Sc2Fe5ZnB2 (P4/mbm, #127) by r²SCAN -> μ0M 0.80 T, spin polarization P at the Fermi energy -41 %
orthorhombic EuNiO3 perovskite by r²SCAN+U -> μ0M 1.50 T, spin polarization P at the Fermi energy 100 %